Computed values

At the r2SCAN+U level, Cs4Ni3F10 (Cmce) shows a ΔE_f of -2.7 eV/atom.